We ran PET-OMAD-S (machine-learned potential) on ZnAl2CGe in P3m1 and found that its unit cell volume is 79.91 Å³ and its number of formula units Z is 1. When defect chalcopyrite ZnIn2Te4 is calculated with vdW-DF-cx, the cell volume (14 atoms) is 461.9 Å³. When GaInN2 in P3m1 is calculated with PBEsol, the unit-cell volume is 53.68 Å³ and the number of formula units Z is 1. When delta-AlO(OH) in Pmn21 is calculated with r2SCAN+D4, the volume of the unit cell is 55.92 Å³ and the number of formula units Z is 2. When Pd6GeSi2 in P-6 is calculated with PW91, the volume of the unit cell (Z = 1) is 133.6 Å³. When BaMg2(PO4)2 in P-3 is calculated with r2SCAN0, the unit cell volume (Z = 1) is 196.4 Å³. We ran r2SCAN on Y3Ni2Ge7 in Cmmm and found that its unit cell volume is 439.0 Å³, its number of formula units Z is 2 and its volume per atom is 18.29 Å³. When Ti2TaSn in P4/mmm is calculated with HSE06, the cell volume V is 71.85 Å³, the number of atoms in the cell is 4 and the volume per atom is 17.96 Å³. When CdHgZnSe3 in Pmm2 is calculated with PBEsol, the cell volume V (12 atoms) is 315.0 Å³. We ran r2SCAN+U on RbCuInF6 in Imma and found that its unit cell volume is 610.2 Å³, its number of atoms in the cell is 36 and its volume per atom is 16.95 Å³. We ran PBE+D3(BJ) on Sn2Cu in I4/mmm and found that its cell volume V is 129.3 Å³, its number of formula units Z is 2 and its volume per atom is 21.56 Å³. When In3Li in Pm-3m is calculated with r2SCAN, the unit cell volume is 91.80 Å³ and the number of atoms in the cell is 4. When ZrHfNb2N4 in P3m1 is calculated with HSE06, the cell volume V is 88.43 Å³ and the number of atoms in the cell is 8. When rocksaline MgWN2 is calculated with r2SCAN+rVV10, the cell volume V (8 atoms) is 76.88 Å³ and the volume per atom is 9.610 Å³. We ran PET-OMat-S (machine-learned potential) on Zr2Ta3 in R-3m and found that its cell volume (hexagonal axes) is 296.9 Å³ and its number of formula units Z is 3. When olivine-type Ca2SiSe4 is calculated with HSEsol, the unit cell volume is 776.2 Å³ and the number of atoms in the cell is 28. We ran rev-vdW-DF2 on LiMoOCl2F3 in C2/m and found that its unit cell volume is 555.2 Å³ and its number of atoms in the cell is 32. We ran PBEsol on Zn4SiGeSe8 in I-4 and found that its unit-cell volume is 636.7 Å³, its number of formula units Z is 2 and its volume per atom is 22.74 Å³. We ran r2SCAN+rVV10 on TaSe3 in P21/m and found that its volume of the unit cell (Z = 4) is 349.6 Å³ and its volume per atom is 21.85 Å³. When VNi2Pt5 in Pbam is calculated with r2SCAN, the volume of the unit cell (16 atoms) is 222.9 Å³. When IrPtSi2 in Pmm2 is calculated with rSCAN, the cell volume V (12 atoms) is 168.6 Å³. When Cu2CdVS2Se2 in Fmm2 is calculated with SevenNet-0 (machine-learned potential), the volume of the conventional unit cell is 691.7 Å³, the number of atoms in the cell is 32 and the volume per atom is 21.62 Å³. We ran rev-vdW-DF2 on Ba(PF6)2 in P-1 and found that its cell volume is 411.0 Å³ and its number of formula units Z is 2. When LaYPt4In2 in P-6m2 is calculated with r2SCAN, the volume of the unit cell is 168.9 Å³ and the number of atoms in the cell is 8. We ran r2SCAN on Y2NpPuO8 in Pmmm and found that its unit cell volume (Z = 1) is 150.7 Å³ and its volume per atom is 12.56 Å³. When Ce2ZrO6 in P21/m is calculated with r2SCAN, the volume of the conventional unit cell is 228.4 Å³ and the number of formula units Z is 2. When Rb2NiBrCl2I in Amm2 is calculated with PET-OMat-S (machine-learned potential), the volume of the unit cell is 513.5 Å³, the number of formula units Z is 2 and the volume per atom is 36.68 Å³. When PdNiSi4 in R-3m is calculated with PET-OMat-S (machine-learned potential) (remark: doubtful: it relaxed to a cell whose proportions differ from the given one's by over 8%), the cell volume V (hexagonal axes, Z = 3) is 267.1 Å³. When FeSbTe in P21/c is calculated with PBEsol, the unit-cell volume (12 atoms) is 236.5 Å³ and the volume per atom is 19.71 Å³. We ran r2SCAN on Ba5Sr3Au2 in Ibam and found that its unit cell volume is 2131 Å³ and its number of formula units Z is 4. We ran PBEsol on IrRhCdGa in F-43m and found that its unit cell volume (16 atoms) is 236.7 Å³. When SiGe2P3 in P-1 is calculated with rVV10, the volume of the conventional unit cell (Z = 2) is 264.9 Å³.